Computed values

Within HSE, Ba₃NiO₄ (space group I4/mmm, tetragonal) (lattice fixed to that of Ba₃PtO₄) is found to have a calculated minimum vertical band gap of 3.690 eV.
LiScS₂ (space group I4₁/amd, tetragonal) was studied in DFT-LDA, where its calculated minimum vertical band gap equals 0.988 eV.
C₂As₂F₁₂N₂Te₄ (space group P2₁/c, monoclinic) (at 2 GPa) was studied in r2SCAN+D4, where its calculated minimum vertical band gap equals 1.611 eV.
Within HSE06+D3(BJ), C₇H₆ClNO₄S (space group P1̄, triclinic) (ε = -1.5% along [001], all other strain components zero) is found to have a calculated minimum vertical band gap of 3.659 eV.